Calculated properties

* K3Sr2IrO6 (C2/m): r2SCAN meta-GGA cell volume V (Z = 2) 386.4 Å³
* jamesonite Pb₄FeSb₆S₁₄: r2SCAN meta-GGA conventional cell volume 1251 Å³, number of atoms in the cell 50, volume per atom 25.02 Å³
* Ta2Cd (I4/mmm): DFT (PBEsol) cell volume V (Z = 2) 110.7 Å³
* TlAuF₄ (I4/mcm): HSE06 hybrid DFT cell volume V 481.0 Å³, number of atoms in the cell 24, volume per atom 20.04 Å³
* SrBe₂P₂ (I4/mmm): DFT (PBEsol) unit cell volume 163.8 Å³, number of atoms in the cell 10
* Cu₂ZnTiS₂Se₂ (Fmm2): DFT (PBEsol) cell volume 633.1 Å³, number of atoms in the cell 32, volume per atom 19.79 Å³
* Ba2MgCl6 (I4/mmm): r2SCAN+rVV10 conventional cell volume (18 atoms) 466.6 Å³, volume per atom 25.92 Å³
* MgIn₂Se₄ (magnesium indium selenide) (I-42m): DFT (PBEsol) unit cell volume (Z = 2) 388.1 Å³